DFT results

compound & symmetry & theory & remark & result \\
\hline
PuWB$_{3}$ & P2$_{1}$/m & r²SCAN & - & cell volume V 114.5 Å³; number of atoms in the cell 10 \\
URhGa & P$\bar{6}$2m & r²SCAN & - & conventional cell volume (9 atoms) 168.8 Å³ \\
iron(II) sulfide (FeS) & P4/nmm & PBEsol & not the ground state; doubtful: it relaxed to a cell whose proportions differ from the given one's by over 8% & unit cell volume (4 atoms) 53.24 Å³; volume per atom 13.31 Å³ \\
Mg & Im-3m & PET-OMat-S (machine-learned potential) & - & unit cell volume (2 atoms) 45.29 Å³ \\